Calculated properties

r2SCAN gives Fe<sub>2</sub>MnAl in F-43m a minimum Fe–Al interatomic distance of 2.54 Å, a Fe–Fe nearest-neighbor distance of 2.54 Å and a minimum Fe–Mn interatomic distance of 2.54 Å.
r2SCAN+U+rVV10 gives RbAgFeBr<sub>5</sub> in C2/c a minimum Fe–Br interatomic distance of 2.35 Å, a minimum Ag–Br interatomic distance of 2.54 Å and a minimum Rb–Br interatomic distance of 3.37 Å.
r2SCAN predicts that CaFe<sub>4</sub>Si<sub>6</sub> in I-42m has a minimum Fe–Si interatomic distance of 2.20 Å and a minimum Ca–Si interatomic distance of 2.96 Å.
r2SCAN+rVV10 gives KSrPS4 in Pnma a minimum P–S interatomic distance of 2.03 Å, a minimum Sr–S interatomic distance of 2.97 Å and a minimum K–S interatomic distance of 3.32 Å.
r2SCAN predicts that NiCu5Zn in Cm has a Cu–Cu nearest-neighbor distance of 2.48 Å, a minimum Ni–Cu interatomic distance of 2.50 Å and a minimum Ni–Zn interatomic distance of 2.50 Å.
r2SCAN gives Ag5Al7 in Amm2 a minimum Ag–Al interatomic distance of 2.70 Å and an Al–Al nearest-neighbor distance of 2.78 Å.
r2SCAN+U predicts that BaCoSiO4 in P63 has a minimum Si–O interatomic distance of 1.63 Å, a minimum Co–O interatomic distance of 1.96 Å and a minimum Ba–O interatomic distance of 2.70 Å.
r2SCAN+rVV10 predicts that GaPSe<sub>4</sub> in P-42c has a minimum P–Se interatomic distance of 2.24 Å and a minimum Ga–Se interatomic distance of 2.41 Å.